ScZrRuAu (P4mm, tetragonal), constrained to the ScZrRuRh lattice
functional: vdW-DF3-opt2
density of states within about 0.2 eV of the Fermi level: 0.665 states/eV per atom

Lu (P63/mmc), +0.75% uniaxial strain along [11-20]
functional: WC
density of states within about 0.2 eV of the Fermi level: 1.725 states/eV per atom
mean Fermi velocity: 2.919 10⁵ m/s

LiRh (P-6m2, hexagonal)
functional: r2SCAN+SOC
density of states within about 0.2 eV of the Fermi level: 0.823 states/eV per atom

Hf2Ti2IrCu (P4/mmm), -3.6% biaxial strain in the (001) plane
functional: r2SCAN+SOC
density of states within about 0.2 eV of the Fermi level: 0.462 states/eV per atom
energy relative to the unstrained cell: 31.41 meV/atom
mean in-plane stress, positive in tension: -8.520 GPa